We ran SevenNet-l3i5 (machine-learned potential) on Fe2Co3Pt3 (space group P-4m2, No. 115) and found that its unit cell volume (8 atoms) is 102.9 Å³.
We ran r²SCAN+rVV10 on CuN3 (copper(I) azide) (space group I41/amd, No. 141) and found that its unit cell volume is 364.2 Å³ and its number of atoms in the cell is 32.
When Sr2CaMgCl8 (space group Immm, No. 71) is calculated with r2SCAN, the unit cell volume is 698.2 Å³ and the number of formula units Z is 2.
When IrF3 (space group R-3c) is calculated with r²SCAN+rVV10, the unit cell volume (hexagonal axes, 24 atoms) is 283.2 Å³.
When RbZn4As3 (space group P4/mmm, No. 123) is calculated with PBEsol, the unit cell volume (Z = 1) is 174.0 Å³ and the volume per atom is 21.75 Å³.
When NbFe5 (space group F-43m, No. 216) is calculated with r2SCAN, the unit cell volume (Z = 4) is 309.4 Å³ and the volume per atom is 12.89 Å³.
When YCmV2O8 (space group I-4m2, No. 119) is calculated with r2SCAN, the unit cell volume is 330.5 Å³ and the number of atoms in the cell is 24.
When Pb3Sn2O7 (space group I4/mmm, No. 139) is calculated with PBEsol, the unit cell volume is 346.2 Å³ and the number of atoms in the cell is 24.
When CeAuIn (space group P-62m) is calculated with PBE, the unit cell volume is 223.7 Å³ and the number of atoms in the cell is 9.
We ran r2SCAN on CaHgO2 (space group R-3m, No. 166) and found that its unit cell volume (hexagonal axes) is 206.9 Å³ and its number of atoms in the cell is 12.
We ran r²SCANh on NaMgAs (space group P4/nmm, No. 129) and found that its unit cell volume is 136.9 Å³ and its number of atoms in the cell is 6.
We ran PBEsol on Al (aluminum) (space group R-3c, No. 167) and found that its unit cell volume (hexagonal axes, 24 atoms) is 401.2 Å³.
When Sb4SeTe5 (space group P2/m, No. 10) is calculated with r²SCAN+D3(BJ), the unit cell volume is 318.5 Å³, the number of formula units Z is 1 and the volume per atom is 31.85 Å³.
We ran r2SCAN on TlInO2 (space group R-3m, No. 166) and found that its unit cell volume (hexagonal axes, Z = 3) is 185.5 Å³.
When Ti2Al4C5 (space group R-3m, No. 166) is calculated with r2SCAN, the unit cell volume (hexagonal axes, Z = 3) is 360.7 Å³ and the volume per atom is 10.93 Å³.
We ran PBEsol on CaMg4Y (space group P-6m2, No. 187) and found that its unit cell volume is 316.0 Å³ and its number of atoms in the cell is 12.
We ran PBEsol on LiScS2 (space group P-3m1, No. 164) and found that its unit cell volume (Z = 1) is 69.49 Å³.
When Sn7Si9 (space group R3m, No. 160) is calculated with r2SCAN, the unit cell volume (hexagonal axes) is 1255 Å³ and the number of formula units Z is 3.
We ran SevenNet-l3i5 (machine-learned potential) on Cu2MgGeS2Te2 (space group Fmm2, No. 42) and found that its unit cell volume is 771.2 Å³ and its number of formula units Z is 4.
When Ce2Lu2O7 (space group Fd-3m, No. 227) is calculated with r2SCAN, the unit cell volume is 1210 Å³ and the number of formula units Z is 8.
When Li2ZnSiS2Se2 (space group C2, No. 5) is calculated with PBEsol+U, the unit cell volume is 322.7 Å³ and the number of atoms in the cell is 16.
When chalcopyrite cadmium germanium arsenide is calculated with MACE-MPA-0 (machine-learned potential), the unit cell volume (16 atoms) is 421.4 Å³.
We ran r2SCAN on Sr4Hg3Sb (space group I4/mmm) and found that its unit cell volume (16 atoms) is 509.8 Å³.
When TiReS3Se (space group P3m1, No. 156) is calculated with PBE+D3(BJ), the unit cell volume is 110.8 Å³ and the number of formula units Z is 1.